At the r2SCAN+U+rVV10 level, monoclinic C4H9Li2MoNO9 (space group C2/m) shows a number of 2p electrons per nitrogen atom in filled states of 3.7, an occupied N 2p band centre relative to the VBM of -4.85 eV, a number of 1s electrons per hydrogen atom in filled states of 0.5 and an occupied H 1s band centre relative to the VBM of -5.73 eV.

At the r2SCAN+U level, monoclinic Sr2MnTaO6 (space group C2/m) shows a number of 3d electrons per manganese atom in filled states of 4.9, an occupied Mn 3d band centre relative to the VBM of -3.97 eV, a number of 5d electrons per tantalum atom in filled states of 2.4, an occupied Ta 5d band centre relative to the VBM of -4.85 eV, a number of 2p electrons per oxygen atom in filled states of 5.1 and an occupied O 2p band centre relative to the VBM of -3.39 eV.

At the r²SCAN level, Na3Ga3Te2O12 (space group Ia-3d) shows a number of 5p electrons per tellurium atom in filled states of 1.2, an occupied Te 5p band centre relative to the VBM of -5.21 eV, a number of 2p electrons per oxygen atom in filled states of 5.0 and an occupied O 2p band centre relative to the VBM of -2.04 eV.

According to r²SCAN, tetragonal SrAgAu2Al (space group I-4m2) has a number of 4d electrons per silver atom in filled states of 9.8, a mean energy of the filled silver 4d states measured from the Fermi level of -4.90 eV, a number of 5d electrons per gold atom in filled states of 9.7, a mean energy of the filled gold 5d states measured from the Fermi level of -4.86 eV, a number of 3p electrons per aluminum atom in filled states of 2.5 and a mean energy of the filled aluminum 3p states measured from the Fermi level of -3.15 eV.

At the r2SCAN+rVV10 level, triclinic BaAg2SnTe3Se (space group P1) shows a number of 5p electrons per tin atom in filled states of 2.2, a number of 5s electrons per tellurium atom in filled states of 1.8, an occupied Te 5s band centre relative to the VBM of -11.35 eV, a number of 5p electrons per tellurium atom in filled states of 4.7, an occupied Te 5p band centre relative to the VBM of -2.73 eV and a number of 4p electrons per selenium atom in filled states of 4.8.

At the r²SCAN level, Sr3Ag7Al2 (space group R-3m) shows a number of 4d electrons per silver atom in filled states of 9.8, a mean energy of the filled silver 4d states measured from the Fermi level of -5.16 eV, a number of 3p electrons per aluminum atom in filled states of 2.6 and a mean energy of the filled aluminum 3p states measured from the Fermi level of -3.00 eV.

At the r²SCAN level, Nb3ZnC (space group Cmcm) shows a number of 4d electrons per niobium atom in filled states of 4.3, a mean energy of the filled niobium 4d states measured from the Fermi level of -2.34 eV, a number of 3d electrons per zinc atom in filled states of 9.9, a mean energy of the filled zinc 3d states measured from the Fermi level of -7.13 eV, a number of 2p electrons per carbon atom in filled states of 3.2 and a mean energy of the filled carbon 2p states measured from the Fermi level of -4.17 eV.

At the r²SCAN level, KH2C10O8S4 (space group P-1) shows a number of 3p electrons per potassium atom in filled states of 6.0, a mean energy of the filled potassium 3p states measured from the Fermi level of -12.54 eV, a number of 1s electrons per hydrogen atom in filled states of 0.4, a mean energy of the filled hydrogen 1s states measured from the Fermi level of -10.15 eV, a number of 2p electrons per carbon atom in filled states of 2.1 and a mean energy of the filled carbon 2p states measured from the Fermi level of -6.52 eV.

At the r²SCAN level, orthorhombic TiRuSi (space group Ima2) shows a number of 3d electrons per titanium atom in filled states of 2.9, a mean energy of the filled titanium 3d states measured from the Fermi level of -2.35 eV, a number of 4d electrons per ruthenium atom in filled states of 7.4, a mean energy of the filled ruthenium 4d states measured from the Fermi level of -2.99 eV, a number of 3p electrons per silicon atom in filled states of 3.0 and a mean energy of the filled silicon 3p states measured from the Fermi level of -3.85 eV.

At the r²SCAN level, MgSnSiO5 (space group C2/c) shows a number of 2p electrons per oxygen atom in filled states of 5.2 and an occupied O 2p band centre relative to the VBM of -2.65 eV.

According to r²SCAN, orthorhombic Ba2SrCrN4 (space group Pmmn) has a number of 5p electrons per barium atom in filled states of 5.9, an occupied Ba 5p band centre relative to the VBM of -12.25 eV, a number of 3d electrons per chromium atom in filled states of 4.3, an occupied Cr 3d band centre relative to the VBM of -3.33 eV, a number of 2p electrons per nitrogen atom in filled states of 4.3 and an occupied N 2p band centre relative to the VBM of -2.11 eV.

According to r²SCAN, monoclinic Ti2(PO4)2(SO4) (space group Cc) has a number of 3d electrons per titanium atom in filled states of 1.9, an occupied Ti 3d band centre relative to the VBM of -4.03 eV, a number of 3p electrons per phosphorus atom in filled states of 1.0, an occupied P 3p band centre relative to the VBM of -5.15 eV, a number of 3p electrons per sulfur atom in filled states of 1.2 and an occupied S 3p band centre relative to the VBM of -6.71 eV.

At the r²SCAN level, tetragonal BaNbRhAs2 (space group I-4m2) shows a number of 5p electrons per barium atom in filled states of 6.0, a mean energy of the filled barium 5p states measured from the Fermi level of -14.44 eV, a number of 4d electrons per niobium atom in filled states of 4.3, a mean energy of the filled niobium 4d states measured from the Fermi level of -2.93 eV, a number of 4d electrons per rhodium atom in filled states of 8.4 and a mean energy of the filled rhodium 4d states measured from the Fermi level of -2.76 eV.

At the r²SCAN level, tetragonal LiHfAu (space group P4/nmm) shows a number of 5d electrons per hafnium atom in filled states of 3.1, a mean energy of the filled hafnium 5d states measured from the Fermi level of -2.13 eV, a number of 5d electrons per gold atom in filled states of 9.6 and a mean energy of the filled gold 5d states measured from the Fermi level of -5.24 eV.

At the r2SCAN+U level, tetragonal SrLaFeO4 (space group I4mm) shows a number of 2p electrons per oxygen atom in filled states of 5.1 and an occupied O 2p band centre relative to the VBM of -2.37 eV.

At the r2SCAN+U level, Li4CuOsO6 (space group C2) shows a number of 3d electrons per copper atom in filled states of 9.2, an occupied Cu 3d band centre relative to the VBM of -3.82 eV, a number of 5d electrons per osmium atom in filled states of 5.1, an occupied Os 5d band centre relative to the VBM of -5.34 eV, a number of 2p electrons per oxygen atom in filled states of 5.1 and an occupied O 2p band centre relative to the VBM of -3.66 eV.

At the r²SCAN level, orthorhombic Sc2Ag (space group Cmcm) shows a number of 3d electrons per scandium atom in filled states of 1.9, a mean energy of the filled scandium 3d states measured from the Fermi level of -1.08 eV, a number of 4d electrons per silver atom in filled states of 9.7 and a mean energy of the filled silver 4d states measured from the Fermi level of -5.31 eV.

According to r²SCAN, CoNiZnAl (space group F-43m) has a number of 3p electrons per aluminum atom in filled states of 2.8 and a mean energy of the filled aluminum 3p states measured from the Fermi level of -4.04 eV.

At the r²SCAN level, orthorhombic Fe3Ni3Ir2 (space group Immm) shows a number of 3d electrons per iron atom in filled states of 6.6, a mean energy of the filled iron 3d states measured from the Fermi level of -3.19 eV, a number of 3d electrons per nickel atom in filled states of 8.8, a mean energy of the filled nickel 3d states measured from the Fermi level of -2.19 eV, a number of 5d electrons per iridium atom in filled states of 8.0 and a mean energy of the filled iridium 5d states measured from the Fermi level of -3.63 eV.

At the r2SCAN+rVV10 level, Rb3Np2PuSe6 (space group C2/m) shows a number of 4p electrons per rubidium atom in filled states of 6.0, an occupied Rb 4p band centre relative to the VBM of -11.63 eV, a number of 6d electrons per neptunium atom in filled states of 1.9, a number of 5f electrons per neptunium atom in filled states of 4.2, an occupied Np 5f band centre relative to the VBM of -0.53 eV and a number of 6d electrons per plutonium atom in filled states of 2.0.

According to r2SCAN+rVV10, FrAl(NH2)4 (space group P4/n) has a number of 3p electrons per aluminum atom in filled states of 1.0, an occupied Al 3p band centre relative to the VBM of -3.50 eV, a number of 2p electrons per nitrogen atom in filled states of 4.5, an occupied N 2p band centre relative to the VBM of -3.24 eV, a number of 1s electrons per hydrogen atom in filled states of 0.4 and an occupied H 1s band centre relative to the VBM of -5.96 eV.

According to r2SCAN+rVV10, Rb2KAu3As2 (space group R-3m) has a number of 4s electrons per arsenic atom in filled states of 1.7, an occupied As 4s band centre relative to the VBM of -10.07 eV, a number of 4p electrons per arsenic atom in filled states of 4.2 and an occupied As 4p band centre relative to the VBM of -1.91 eV.

At the r²SCAN level, trigonal HgRhPuO6 (space group P-31c) shows a number of 5d electrons per mercury atom in filled states of 9.9, an occupied Hg 5d band centre relative to the VBM of -5.68 eV, a number of 4d electrons per rhodium atom in filled states of 7.1, an occupied Rh 4d band centre relative to the VBM of -3.04 eV, a number of 6d electrons per plutonium atom in filled states of 1.5 and an occupied Pu 6d band centre relative to the VBM of -4.95 eV.

At the r2SCAN+U level, CoMnTeO6 (space group P42nm) shows a number of 5p electrons per tellurium atom in filled states of 1.2, an occupied Te 5p band centre relative to the VBM of -6.49 eV, a number of 2p electrons per oxygen atom in filled states of 5.0 and an occupied O 2p band centre relative to the VBM of -3.64 eV.